We ran HSE06 on Ba2GaNbN4 in No. 15 and found that its total magnetic moment per atom is 0.00 μ_B/atom.